DFT results

formula; symmetry; method; remark; result
MgAgInGa; Cm, no. 8; PBEsol; -; unit cell volume (Z = 2) 164.5 Å³
NbMoN2; P6_3/mmc, no. 194; PBE; -; volume of the conventional unit cell (8 atoms) 84.08 Å³
Cs2Pt2Cd; R-3m, no. 166; r2SCAN+rVV10; -; conventional cell volume (hexagonal axes, 15 atoms) 626.4 Å³
Fe3Co7; P4/mmm, no. 123; r²SCAN; -; "unit-cell volume 112.0 Å³; number of formula units Z 1"
B3 AlP; -; LDA; -; unit cell volume (8 atoms) 161.2 Å³
PuRu3B2; P6/mmm, no. 191; AM05; -; "conventional cell volume 75.62 Å³; number of atoms in the cell 6; volume per atom 12.60 Å³"
BaHoFe2O5; P4/mmm, no. 123; PBEsol; -; "unit cell volume 109.5 Å³; number of formula units Z 1"
TiRu2O7; Pnna, no. 52; r2SCAN+rVV10; -; cell volume V (40 atoms) 418.8 Å³
SiIF5; Cm, no. 8; r2SCAN+D4; -; "cell volume 262.5 Å³; number of atoms in the cell 14; volume per atom 18.75 Å³"
Ir3Pt; P4/mmm; PBEsol; -; unit-cell volume (Z = 1) 57.20 Å³
Y3Cu8Zn; R3m; r²SCAN; -; cell volume V (hexagonal axes, 36 atoms) 567.0 Å³
NaNd2OsO6; P2_1/c, no. 14; r2SCAN+rVV10; -; volume of the unit cell (Z = 2) 257.4 Å³
ZrTiSb2; R-3m, no. 166; r²SCAN; -; "unit-cell volume (hexagonal axes) 280.3 Å³; number of formula units Z 3; volume per atom 23.36 Å³"
Zn3Sn3Se5Te; C2/m, no. 12; r²SCAN; -; "volume of the unit cell (Z = 2) 574.7 Å³; volume per atom 23.95 Å³"
Cs3Ga13As10; R-3, no. 148; PBEsol; -; "unit cell volume (hexagonal axes) 3802 Å³; number of formula units Z 6"
NaCuSe; Cmme, no. 67; MACE-MPA-0 (machine-learned potential); doubtful: it relaxed to a cell whose proportions differ from the given one's by over 8%; "cell volume V 304.9 Å³; number of atoms in the cell 12"
Ga2SnGeS6; Fdd2; vdW-DF2; -; "conventional cell volume 4256 Å³; number of formula units Z 16; volume per atom 26.60 Å³"
V2RuFe; P4/mmm, no. 123; PBEsol; -; cell volume V (Z = 1) 49.35 Å³
GaB4As5; Cm, no. 8; LDA; -; "unit cell volume 295.3 Å³; number of formula units Z 2"
PbAtI; Cm, no. 8; BEEF-vdW; -; "volume of the unit cell 1194 Å³; number of formula units Z 8"
Ba3As2P4N8O6; P-1, no. 2; rev-vdW-DF2; -; cell volume V (23 atoms) 322.2 Å³
Ba4ZnInNb2O12; P4/mmm, no. 123; r²SCAN; -; "cell volume 280.2 Å³; number of formula units Z 1; volume per atom 14.01 Å³"
Zr8C3P2N3; P-3m1; r²SCAN; -; "conventional cell volume 223.8 Å³; number of atoms in the cell 16"
Ra2As; P-3m1, no. 164; r2SCAN+rVV10; -; "unit-cell volume (3 atoms) 171.4 Å³; volume per atom 57.14 Å³"